First-principles data

Task: estimate the EAM (force field) result for Fe3Co5 [Pm] (remark: doubtful).
Answer: cell volume 90.32 Å³ and number of atoms in the cell 8

Q: What does r²SCAN+rVV10 give for OsNi6Cu [P4/mmm]?
A: The unit cell volume (8 atoms) is 86.98 Å³.